First-principles data

[DFT (r2SCAN)] trigonal CaMgAg2Al2 (P-3m1): energy above the ground-state hull = 69 meV atom⁻¹, cohesion energy = 3.01 eV per atom, Fermi-level density of states = 0.38 per eV per atom, band-structure Sommerfeld coefficient γ_band = 5.34 mJ/(mol K²), crystal density = 4.42 g/cm³
[DFT (r2SCAN)] monoclinic Ca3Ni4Al2 (C2/m): energy above the ground-state hull = 32 meV atom⁻¹, cohesion energy = 3.89 eV per atom, Fermi-level density of states = 0.57 per eV per atom, band-structure Sommerfeld coefficient γ_band = 12.06 mJ/(mol K²), crystal density = 4.01 g/cm³
[PBEsol+DMFT] Cr2RhCu (P4/mmm): coefficient of the T-linear term in the electronic heat capacity = 24.468 mJ/(mol K²)
[PBEsol+DMFT] Dy2IrRu3Si4 (C222): coefficient of the T-linear term in the electronic heat capacity = 9.59 mJ/(mol K²)